DFT results

| Crystal | Symmetry | Method | Remark | Result |
|---|---|---|---|---|
| Sr2MnSeO6 | No. 12 | PBE+U | - | total spin moment 0.00 μB per formula unit |
| Fe4AlB4 | No. 71 | r²SCAN | - | total magnetic moment 6.85 μB per formula unit |
| silicon dicarbodiimide | No. 224 | r²SCAN | - | magnetic moment 0.00 μB per formula unit |
| SrPtO3 | No. 186 | r²SCAN | - | total spin moment 0.00 μB/formula unit |
| Ti3VRu2Si4 | No. 38 | PBEsol | - | total spin moment 0.00 μB/formula unit |
| TaCo2Ni | No. 123 | r²SCAN-L | - | net magnetic moment 0.85 μB/formula unit |
| InSbTe3 | P321 | r²SCAN+rVV10 | - | magnetic moment 0.00 μB/formula unit |
| Mn2InGe | No. 123 | PBEsol | another spin order may be lower | M_tot 3.75 μB per formula unit |